{"formula": "a-InGaZnO4", "case": "thallium substitutional on indium, site-averaged", "xc": "HSE06", "remark": "this method failed its lab check; a learned potential made the glass", "effective electron–electron correlation energy U (charge state -1) [eV]": -0.52}